Computed values

crystal & symmetry & method & result \\
\hline
SrZn7Al5 & Imm2 & r²SCAN & unscreened plasma energy of free electrons 5.61 eV; least unscreened plasma energy over polarisations 4.73 eV; lowest plasmon 13.16 eV; plasmonic quality −ε1/ε2 at 633 nm 0.76; sunlight absorbed by an opaque piece 22 %; daylight through a 10 nm film 12 % \\
tetragonal Zr$_2$GeAs$_3$ & P$\bar{4}$m2, no. 115 & r²SCAN & unscreened plasma energy of free electrons 3.96 eV; least unscreened plasma energy over polarisations 1.79 eV; lowest plasmon 18.52 eV; sunlight absorbed by an opaque piece 47 %; daylight through a 10 nm film 24 %; width of hyperbolic range 0.00 eV \\
cubic La$_4$Rh$_7$P$_6$ (lanthanum rhodium phosphide) & Im$\bar{3}$m, no. 229 & r²SCAN & unscreened plasma energy of free electrons 2.08 eV; lowest plasmon 16.19 eV; plasmonic quality −ε1/ε2 at 633 nm 0.11; sunlight absorbed by an opaque piece 49 %; daylight through a 10 nm film 34 %; mean interband ε2 from 800 to 2500 nm 35 \\
BaAg2ZnAl & Imm2 & r²SCAN & unscreened plasma energy of free electrons 4.83 eV; least unscreened plasma energy over polarisations 3.59 eV; lowest plasmon 9.11 eV; plasmonic quality −ε1/ε2 at 633 nm 0.91; sunlight absorbed by an opaque piece 32 %; daylight through a 10 nm film 32 % \\
YPd2Al2 & I4/mmm & r²SCAN & unscreened plasma energy of free electrons 6.30 eV; least unscreened plasma energy over polarisations 4.71 eV; lowest plasmon 14.03 eV; plasmonic quality −ε1/ε2 at 633 nm 1.8; sunlight absorbed by an opaque piece 27 %; daylight through a 10 nm film 48 % \\
cubic V$_6$NiIr intermetallic & Pm$\bar{3}$, no. 200 & r²SCAN & unscreened plasma energy of free electrons 2.85 eV; lowest plasmon 11.39 eV; plasmonic quality −ε1/ε2 at 633 nm 0.27; sunlight absorbed by an opaque piece 33 %; daylight through a 10 nm film 13 %; mean interband ε2 from 800 to 2500 nm 70 \\
hexagonal La$_2$Ni$_2$GeP & P$\bar{6}$m2, no. 187 & r²SCAN & unscreened plasma energy of free electrons 2.92 eV; least unscreened plasma energy over polarisations 0.96 eV; lowest plasmon 14.08 eV; sunlight absorbed by an opaque piece 49 %; daylight through a 10 nm film 36 %; width of hyperbolic range 0.00 eV \\
orthorhombic TiAuSi$_2$ (titanium gold silicide) & Cmcm, no. 63 & r²SCAN & unscreened plasma energy of free electrons 3.71 eV; least unscreened plasma energy over polarisations 2.97 eV; lowest plasmon 18.21 eV; sunlight absorbed by an opaque piece 43 %; daylight through a 10 nm film 15 %; width of hyperbolic range 0.00 eV \\
monoclinic AuTeSe$_4$ & C2/m, no. 12 & r²SCAN+rVV10 & unscreened plasma energy of free electrons 2.69 eV; least unscreened plasma energy over polarisations 2.05 eV; lowest plasmon 18.06 eV; sunlight absorbed by an opaque piece 50 %; daylight through a 10 nm film 20 %; width of hyperbolic range 0.00 eV \\
orthorhombic Ba$_4$Pt$_3$Zn intermetallic & Pmm2, no. 25 & r²SCAN & unscreened plasma energy of free electrons 2.84 eV; least unscreened plasma energy over polarisations 2.05 eV; lowest plasmon 6.61 eV; sunlight absorbed by an opaque piece 55 %; daylight through a 10 nm film 34 %; width of hyperbolic range 0.00 eV \\
cubic V$_6$PdSn intermetallic & Pm$\bar{3}$, no. 200 & r²SCAN & unscreened plasma energy of free electrons 1.80 eV; lowest plasmon 17.18 eV; plasmonic quality −ε1/ε2 at 633 nm 0.00; sunlight absorbed by an opaque piece 38 %; daylight through a 10 nm film 16 %; mean interband ε2 from 800 to 2500 nm 53 \\
tetragonal Y$_2$TiRh$_4$P$_3$ (yttrium titanium rhodium phosphide) & P$\bar{4}$m2, no. 115 & r²SCAN & unscreened plasma energy of free electrons 2.14 eV; least unscreened plasma energy over polarisations 2.09 eV; lowest plasmon 18.52 eV; sunlight absorbed by an opaque piece 52 %; daylight through a 10 nm film 24 %; width of hyperbolic range 0.00 eV \\
La2Mg7 & R-3m & r²SCAN & unscreened plasma energy of free electrons 2.77 eV; least unscreened plasma energy over polarisations 2.66 eV; lowest plasmon 10.45 eV; plasmonic quality −ε1/ε2 at 633 nm 0.69; sunlight absorbed by an opaque piece 33 %; daylight through a 10 nm film 29 % \\
monoclinic Sc$_5$SiO$_5$ & C2/m, no. 12 & r²SCAN & unscreened plasma energy of free electrons 2.66 eV; least unscreened plasma energy over polarisations 1.54 eV; lowest plasmon 1.32 eV; width of clear window above plasmon 0.12 eV; sunlight absorbed by an opaque piece 71 %; daylight through a 10 nm film 64 % \\
monoclinic Y$_6$Sn$_2$BiSe$_3$ (yttrium tin bismuth selenide) & C2/m, no. 12 & r²SCAN+rVV10 & unscreened plasma energy of free electrons 3.14 eV; least unscreened plasma energy over polarisations 3.05 eV; lowest plasmon 15.25 eV; sunlight absorbed by an opaque piece 61 %; daylight through a 10 nm film 38 %; width of hyperbolic range 0.00 eV \\
LuMo6S8 & R-3 & r²SCAN & unscreened plasma energy of free electrons 1.50 eV; least unscreened plasma energy over polarisations 0.99 eV; lowest plasmon 21.90 eV; sunlight absorbed by an opaque piece 60 %; daylight through a 10 nm film 24 %; width of hyperbolic range 0.00 eV \\